Formula, Symmetry, Functional, Remark, Result
monoclinic LaAg2BiS4, #10, r2SCAN + spin-orbit coupling, "The undoped crystal's own electrons and holes change the coefficient by 10 μV/K or more up to 10¹⁹ per cm³ at 900 K, and the second set's often at heavier doping and lower temperature too. Those values hang on the gap, and on giving electrons and holes the same relaxation time. r2SCAN usually makes a gap too narrow. HSE06 gives these bands a gap of 1.05 eV", undoped Seebeck coefficient (600 K) 79 μV/K; undoped Seebeck coefficient (900 K) 34 μV/K
orthorhombic Ba3SrSi2, #26, HSE06 + spin-orbit coupling, -, "undoped Seebeck coefficient (a, 600 K) -42 μV/K; undoped Seebeck coefficient (a, 900 K) -80 μV/K; undoped Seebeck coefficient (b, 300 K) -145 μV/K"
rhombohedral ZnInAsTe, #160, r2SCAN + spin-orbit coupling, "The undoped crystal's own electrons and holes change the coefficient by 10 μV/K or more up to 10¹⁸ per cm³ at 600 K and up to 10¹⁹ at 900 K, and the second set's often at heavier doping and lower temperature too. Those values hang on the gap, and on giving electrons and holes the same relaxation time. r2SCAN usually makes a gap too narrow. HSE06 gives these bands a gap of 0.81 eV", "undoped Seebeck coefficient (a, 300 K) -668 μV/K; undoped Seebeck coefficient (a, 600 K) -330 μV/K; undoped Seebeck coefficient (a, 900 K) -220 μV/K; undoped Seebeck coefficient (c, 300 K) -611 μV/K; undoped Seebeck coefficient (c, 600 K) -276 μV/K; undoped Seebeck coefficient (c, 900 K) -162 μV/K"
monoclinic HgBeTe2, #8, HSE06 + spin-orbit coupling, -, "undoped Seebeck coefficient (best conducting, 900 K) 219 μV/K; undoped Seebeck coefficient (second, 900 K) -545 μV/K; undoped Seebeck coefficient (third, 900 K) 88 μV/K"
hexagonal CaZnSi, #194, r2SCAN + spin-orbit coupling, "The undoped crystal's own electrons and holes change the coefficient by 10 μV/K or more up to 10²⁰ per cm³ at 300 K, up to 10²⁰ at 600 K and up to 10²⁰ at 900 K, and the second set's often at heavier doping and lower temperature too. Those values, of which some even have their sign reversed, hang on the overlap, and on giving electrons and holes the same relaxation time. r2SCAN can close a real gap. HSE06 gives these bands no gap", undoped Seebeck coefficient (300 K) -20 μV/K; undoped Seebeck coefficient (600 K) -26 μV/K; undoped Seebeck coefficient (900 K) -25 μV/K
pyrite-type platinum diphosphide, #205, HSE06 + spin-orbit coupling, -, undoped Seebeck coefficient (900 K) 648 μV/K
Cu2HgSiTe3Se, Cm, r2SCAN + spin-orbit coupling, "The undoped crystal's own electrons and holes change the coefficient by 10 μV/K or more up to 10¹⁸ per cm³ at 300 K, up to 10¹⁹ at 600 K and up to 10²⁰ at 900 K, and the second set's often at heavier doping and lower temperature too. Those values, of which some even have their sign reversed, hang on the gap, and on giving electrons and holes the same relaxation time. r2SCAN usually makes a gap too narrow. HSE06 gives these bands a gap of 0.59 eV", "undoped Seebeck coefficient (third, 300 K) -97 μV/K; undoped Seebeck coefficient (third, 600 K) -43 μV/K; undoped Seebeck coefficient (third, 900 K) -23 μV/K"
tetragonal Ag6TaVS8, #115, HSE06 + spin-orbit coupling, -, "undoped Seebeck coefficient (a, 900 K) 1049 μV/K; undoped Seebeck coefficient (c, 900 K) 827 μV/K"